compound	symmetry	method	spin-orbit split-off energy [eV]	SOC-induced valence-band spin splitting [meV]	spin-splitting coefficient α$_{VB}$ [eV Å]	conduction band spin-splitting energy [meV]
LiAgIn2Se4	I-4	r²SCAN + SOC	0.24	0.00	0.07	0.00